First-principles data

Compound & Space group & Method & Result \\
\hline
AsSe2 & #5 & rVV10 & unit cell volume 644.9 Å³; number of formula units Z 8; volume per atom 26.87 Å³ \\
Si2CGe & #156 & GGA-PBEsol & unit cell volume 59.93 Å³; number of atoms in the cell 4 \\
zircon ScVO4 & - & AM05 & cell volume V (Z = 4) 282.0 Å³; volume per atom 11.75 Å³ \\
Ti2PtCuAl2 & #187 & PET-OMAD-S (machine-learned potential) & unit cell volume 88.15 Å³; number of formula units Z 1; volume per atom 14.69 Å³ \\